* Ta2VCr (P4/mmm): PBEsol cell volume (4 atoms) 59.39 Å³
* tetragonal perovskite PTO: r²SCAN+U cell volume 66.25 Å³, number of formula units Z 1
* GaAgSr (No. 12): r2SCAN cell volume (Z = 4) 296.9 Å³
* ULaAs2 (No. 123): PBEsol cell volume 102.3 Å³, number of atoms in the cell 4
* CuMnGe (No. 216): r2SCAN cell volume (Z = 4) 188.3 Å³
* Zr3HfS8 (No. 115): revPBE cell volume (12 atoms) 253.9 Å³
* Sn2PbTe2Se (No. 5): PET-OMat-S (machine-learned potential) cell volume (24 atoms) 777.5 Å³
* V2O5·3H2O (No. 1): r²SCAN+rVV10 cell volume 467.5 Å³, number of formula units Z 3, volume per atom 9.740 Å³
* Cd4Hg2TeSSe4 (No. 8): PBEsol cell volume (24 atoms) 688.7 Å³
* ZrSi5C4Ge2 (No. 156): SevenNet-0 (machine-learned potential) cell volume (12 atoms) 172.4 Å³, volume per atom 14.37 Å³
* Ni5AlSe (P4/mmm): r2SCAN cell volume (Z = 1) 84.28 Å³
* ZnMg2Te3 (No. 119): LDA cell volume (12 atoms) 365.5 Å³, volume per atom 30.45 Å³
* BaMn2O4 (P21/c): r²SCAN+rVV10 cell volume 194.2 Å³, number of formula units Z 2, volume per atom 13.87 Å³
* Ru2V2Ti2ScZr (No. 115): r2SCAN cell volume (8 atoms) 132.1 Å³, volume per atom 16.51 Å³
* HfBi2CaO6 (No. 146): HSE06 cell volume (hexagonal axes, 30 atoms) 458.2 Å³, volume per atom 15.27 Å³
* Hg2Zn2SSeTe2 (No. 42): r2SCAN cell volume (32 atoms) 892.8 Å³, volume per atom 27.90 Å³
* Mo5VSi2 (No. 115): r2SCAN cell volume (8 atoms) 114.1 Å³, volume per atom 14.26 Å³
* Bi2Ga4SrSb2 (No. 164): r²SCAN+rVV10 cell volume (9 atoms) 271.7 Å³
* dinickel nitride (Ni2N) (No. 60): PBEsol cell volume 110.9 Å³, number of atoms in the cell 12, volume per atom 9.239 Å³
* Tl2TeCl6 (No. 225): PET-MAD-S 1.6 (machine-learned potential) cell volume (Z = 4) 1041 Å³
* Zr2Ba2Se3Te3 (No. 187): BLYP cell volume 353.7 Å³, number of formula units Z 1, volume per atom 35.37 Å³
* Ir2GaO6 (No. 150): r2SCAN cell volume (Z = 3) 275.4 Å³
* NiRhHg3Mg (No. 12): PET-OMat-S (machine-learned potential) cell volume (12 atoms) 248.5 Å³
* MoCo (No. 221): r²SCAN+rVV10 (remark: not the ground state; doubtful) cell volume 26.79 Å³, number of formula units Z 1
* HgBeGe2P4 (No. 40): PBEsol cell volume 626.4 Å³, number of formula units Z 4, volume per atom 19.57 Å³
* Mn8Co13Sb8 (I-4m2): r2SCAN cell volume (58 atoms) 823.0 Å³
* Cu3Gd3Sb4 (No. 220): r2SCAN cell volume 889.2 Å³, number of atoms in the cell 40
* tetragonal YLiO2: HSE06 cell volume (16 atoms) 203.7 Å³, volume per atom 12.73 Å³
* niobium diarsenide (NbAs2) (No. 12): LDA cell volume 208.3 Å³, number of formula units Z 4
* GaRuCoZr (No. 216): r2SCAN cell volume 233.0 Å³, number of atoms in the cell 16, volume per atom 14.56 Å³
* Ga2Pd13 (No. 2): r2SCAN cell volume (15 atoms) 221.8 Å³
* RhPSe (No. 198): PBEsol cell volume 194.2 Å³, number of atoms in the cell 12